Calculated properties

Mo₂FeB₂ (P4/mbm) | r2SCAN | volume of the unit cell (Z = 2) 104.8 Å³